Computed values

NiPd₆Hg₅ (P4/nmm, #129); r2SCAN (remark: the magnetic order is undecided); total magnetic moment per formula unit 0.86 μB
K₂LiGaF₆ (Fm3̄m, #225); r2SCAN; magnetic moment 0.00 μB/formula unit
LiBrF₄ (P4/nmm, #129); r2SCAN; total magnetic moment 0.00 μB per formula unit
Cs₂NiCl₅ (P4/mmm, #123); r2SCANh; net moment 0.00 μB/formula unit
Mn2P2O7 (P21/c); MS1 (remark: other calculations of this phase find no net moment); net moment 10.00 μB/formula unit
AgCuMn₂Sb₂ (P4̄m2, #115); LDA; magnetic moment 0.00 μB/formula unit
CrFe5In2 (I4/mmm); r2SCAN (remark: doubtful; another spin order may be lower); net magnetic moment 10.32 μB per formula unit
Fe3Al2Si3O12 (Ia-3d); r2SCAN+rVV10; magnetic moment 4.0 μB per formula unit
Cs₂SiH₆ (Fm3̄m, #225); r2SCAN; magnetic moment per formula unit 0.00 μB
Cs₃LiGe₄ (Pnma, #62); HSE06; magnetic moment 0.00 μB per formula unit
Ba2Zn2B6O13 (P-1); r2SCAN+rVV10; magnetic moment 0.00 μB/formula unit
CaCrBr₆ (R3̄, #148); HSE06 (remark: another spin order may be lower); magnetic moment per formula unit 2.0 μB
Ag3VO4 (Fdd2); r2SCAN; magnetic moment 0.00 μB per formula unit
Ruddlesden-Popper Ca₃Ti₂O₇; r2SCANh; total spin moment 0.00 μB/formula unit
DyZnAl (P63/mmc); r2SCAN (remark: 4f moments left out); magnetic moment 0.00 μB per formula unit
Ra2Cu(OH)6 (P21/c); r2SCAN; net magnetic moment 1.00 μB/formula unit